Simulation summary

When Sn(BF4)2 (tin(II) tetrafluoroborate) (space group #12) is calculated with r2SCAN+rVV10, the B/G is 3.52, the longitudinal wave speed cL is 4.07 km s⁻¹, the speed of sound (transverse waves) is 1.85 km s⁻¹, the average elastic wave velocity vm is 2.08 km s⁻¹, the Debye temp. is 274 K and the amorphous limit of the lattice thermal conductivity is 0.84 W m⁻¹ K⁻¹.
When the (100) surface of Pd7CuP2 (space group I4/mmm) (7.8 Å film) is calculated with r2SCAN+SOC, the density of electronic states g(E) within roughly 0.2 eV on either side of the Fermi level is 0.496 states/eV per atom.
When the In0.375Ga0.625As0.875Sb0.125/In0.0625Al0.5625Ga0.375As0.4375Sb0.5625 heterojunction, pseudomorphic on InP(001) is calculated with HSE06 + SOC, the conduction band offset (In0.0625Al0.5625Ga0.375As0.4375Sb0.5625 relative to In0.375Ga0.625As0.875Sb0.125) is 0.957 eV, the valence band offset (In0.375Ga0.625As0.875Sb0.125 relative to In0.0625Al0.5625Ga0.375As0.4375Sb0.5625) is -0.0634 eV, the calculated Eg(In0.375Ga0.625As0.875Sb0.125) is 0.502 eV and the calculated Eg(In0.0625Al0.5625Ga0.375As0.4375Sb0.5625) is 1.40 eV.
When Al2BeSe4 (space group #82) (bands: hse06, direction: fastest, kelvin: 300, field: 100, length: 50) is calculated with ensemble Monte Carlo (on r2SCAN's valleys corrected by HSE06), the electron drift mobility in the field direction from Monte Carlo simulation is 290 cm2/V·s.
When a gallium antisite on the cadmium site in GaCd2AgS4 (space group #121) is calculated with HSE, the transition level ε(+1/0) measured from the VBM is 2.07 eV and the transition level ε(+1/0) measured down from the CBM is 0.03 eV.
When RhVTi (space group #65) is calculated with r²SCAN, the avg. Bader charge (Ti) is 1.29 e, the avg. Bader charge (V) is 0.31 e and the avg. Bader charge (Rh) is -1.60 e.
We ran HSE on C on O's site next to interstitial H in beta-Ga2O3 (space group C2/m) and found that its metastable transition level ε(+4/+3) measured from the VBM is 1.16 eV, its metastable transition level ε(+4/+3) measured down from the CBM is 3.02 eV, its metastable transition level ε(+3/+2) measured from the VBM is 2.74 eV, its metastable transition level ε(+3/+2) measured down from the CBM is 1.44 eV, its metastable transition level ε(+2/+1) measured from the VBM is 1.90 eV and its metastable transition level ε(+2/+1) measured down from the CBM is 2.28 eV.
We ran r²SCAN on AlB12C2 (space group #8) (at T = 300 K) and found that its median mean free path of heat carriers is 220 nm, its median velocity of the phonons responsible for heat conduction is 8.3 km s⁻¹ and its median heat-carrier lifetime is 26 ps.
When PdSiSb (space group #14) is calculated with r²SCAN, the lightness (L*) is 81, the a* value is 1, the b* coordinate in CIELAB colour space is -2 and the C* value in CIELAB color space is 2.
When In4GeS4 (space group Pa-3) is calculated with r2SCAN+rVV10, the K0 is 36 GPa.
When a substitutional aluminum impurity at the silicon site (next to 9 Ir and 1 Ni) in NiIr3Si2 (space group #26) (on 1 of 8 sublattice sites) is calculated with PBEsol+DMFT, the maximum dynamically screened moment of a d shell in the paramagnetic state is 0.114 μ_B and the largest instantaneous d-shell magnetic moment is 1.007 μ_B.
When Na3Sr2F7 (space group I4/mmm) is calculated with HSE, the calculated VBM–CBM gap is 6.01 eV.
We ran r²SCAN on NbP (niobium phosphide) (space group #187) and found that its wavelength of the dip in R(λ) is 410 nm and its dip reflectivity R_dip is 44 %.
When WUK2O6 (space group #139) is calculated with r2SCAN+U, the main component Vzz of the EFG tensor at K is -0.49 ×10²¹ V/m², the asymmetry parameter of the electric field gradient at K is 0.03, the K NQCC (absolute value) is 0.713 MHz, the highest K NQR frequency is 0.356 MHz, the main component Vzz of the EFG tensor at W is -6.51 ×10²¹ V/m² and the asymmetry parameter of the electric field gradient at W is 0.03.
When ScLu3O6 (space group #148) is calculated with r²SCAN, the energy offset between the first and second valence bands is 0.00 eV.
We ran r2SCAN+U on Ba2CrO4 (space group P21/c) (at 300 K) and found that its lattice contribution to the thermal conductivity parallel to a is 0.81 W m⁻¹ K⁻¹, its lattice thermal conductivity κl in the b direction is 1.2 W m⁻¹ K⁻¹ and its lattice thermal conductivity along the c axis is 0.76 W m⁻¹ K⁻¹.